When CrMn2FeN (P4/mmm) is calculated with DFT-r2SCAN, the log moment slope with log volume is 0.72.
When antisite F on the O sublattice in CsFO₇P₂Si (#4) (on the 2a site, fractional coordinates 0.3, 0.39, 0.41) is calculated with r2SCAN with HSE06 band edges, the transition level above valence band (+1/-1) is 4.31 eV and the transition level below conduction band (+1/-1) is 2.96 eV.
When CoGa₃Y₂ (#8) is calculated with DFT-PBEsol, the lowest optical phonon at the zone centre (negative if imaginary) is 76.91 cm⁻¹, the electron-phonon coupling constant λ is 0.628 and the electrons' mean free path at 300 K is 2.895 nm.
We ran DFT-HSE06 on a pair made of a substitutional Ga atom and a substitutional Ga atom in Si-I (remark: shallow levels aren't counted) and found that its highest stable charge is 0 e and its lowest stable charge is -2 e.
When holes in Ba3Bi2Te2S4 (R-3m) is calculated with r2SCAN with spin–orbit coupling (remark: The undoped crystal's own electrons and holes change the coefficient by 10 μV/K or more up to 10¹⁸ per cm³ at 300 K, up to 10¹⁹ at 600 K and up to 10²⁰ at 900 K, and the second set's often at heavier doping and lower temperature too. Those values, of which some even have their sign reversed, hang on the gap, and on giving electrons and holes the same relaxation time. r2SCAN usually makes a gap too narrow. HSE06 gives these bands a gap of 0.33 eV), the Seebeck coefficient at 600 K (doping 1e+18 per cm³) is -88 μV/K, the Seebeck coefficient at 600 K (doping 1e+19 per cm³) is 182 μV/K, the Seebeck coefficient at 600 K (doping 1e+20 per cm³) is 89 μV/K and the Seebeck coefficient at 600 K (doping 1e+21 per cm³) is 19 μV/K.
When GeSe₃Y₄ (#139) is calculated with DFT-r2SCAN, the field gradient Vzz (Ge) is -2.91 ×10²¹ V/m², the field gradient's asymmetry (Ge) is 0.00, the quadrupole coupling size (Ge) is 13.8 MHz and the highest NQR line (Ge) is 2.30 MHz.
When Nb2Ru3Pt3 (Pmmm) is calculated with DFT-r2SCAN, the volume is 15 Å³ per atom.
When a HgMg₃Se₄(100) slab (#215) (outermost layer Hg (out of MgHg), subsurface 2 Se, from the bulk band edges) is calculated with r2SCAN+rVV10, the surface ionization energy is 6.3 eV.
When AlCu (#62) is calculated with DFT-r2SCAN, the calculated band gap is 0.0 eV. Measurements on AlCu (C2/m) find a band gap of 0 eV (metallic, no gap).
We ran DFT-r2SCAN on an AcAlCoLaO₆(110) slab (#216) (spin-restricted) and found that its surface energy is 1.7 J/m².
When Ba₂O₁₃Zr₆ (#12) is calculated with DFT-r2SCAN, the bulk modulus is 119 GPa.
When a Co₂Ni₂Pt(101̄1) slab (#166) (8.9 Å slab) is calculated with DFT-r2SCAN, the net moment is 1.2 μB per atom.
When Ca2ScPt7Ge3 (I-4m2) is calculated with DFT-r2SCAN, the states at the Fermi level is 0.29 per eV per atom.
When a statistically disordered mixed crystal of AlₓGa₁₋ₓP (x = 0.892) (#216) is calculated with DFT-r2SCAN, the volume is 21 Å³ per atom.
When Ge₂LaNi₂Y (#164) is calculated with DFT-r2SCAN, the resistivity times mean free path along worst axis is 16.3 ×10⁻¹⁶ Ω m².
We ran DFT-r2SCAN on Pt₂Sb (#41) and found that its unscreened plasma energy of free electrons is 3.12 eV, its least unscreened plasma energy over polarisations is 2.74 eV, its lowest plasmon is 14.51 eV, its plasmonic quality −ε1/ε2 at 633 nm is 0.05, its sunlight absorbed by an opaque piece is 39 % and its daylight through a 10 nm film is 18 %.